DFT results

Crystal & Symmetry & Theory & Result \\
\hline
Hf2PaNa3Te6 & P-1 & r2SCAN+rVV10 & density of states at the Fermi level with spin-orbit coupling 0.29 per eV per atom \\
ZrScSb2 & R-3m & r2SCAN+rVV10 & density of states at the Fermi level with spin-orbit coupling 0.55 per eV per atom \\
Ta2Pd3Pt2 & C2/m & DFT (r2SCAN) & density of states at the Fermi level with spin-orbit coupling 0.45 per eV per atom \\
SnSc3CN & P-3m1 & DFT (r2SCAN) & density of states at the Fermi level with spin-orbit coupling 0.33 per eV per atom \\
TaNiRh & P63/mmc & DFT (r2SCAN) & density of states at the Fermi level with spin-orbit coupling 0.33 per eV per atom; SOC-corrected cohesive energy 6.22 eV/atom \\
Hf9Ni11 & I4/m & DFT (r2SCAN) & density of states at the Fermi level with spin-orbit coupling 0.48 per eV per atom; SOC-corrected cohesive energy 5.65 eV/atom \\
Ti2ULi2S6 & C2/m & DFT (r2SCAN) & density of states at the Fermi level with spin-orbit coupling 0.32 per eV per atom \\
Au5Sb & C2/m & DFT (r2SCAN) & density of states at the Fermi level with spin-orbit coupling 0.29 per eV per atom \\
Al2Au8V & Cm & DFT (r2SCAN) & density of states at the Fermi level with spin-orbit coupling 0.35 per eV per atom \\
HfTi2Ni4As4 & Pm & DFT (r2SCAN) & density of states at the Fermi level with spin-orbit coupling 0.18 per eV per atom \\
PdHf6Sb2 & P-62m & DFT (r2SCAN) & density of states at the Fermi level with spin-orbit coupling 0.51 per eV per atom \\
Sn4Pd3MgCa2 & P-4m2 & DFT (r2SCAN) & density of states at the Fermi level with spin-orbit coupling 0.45 per eV per atom \\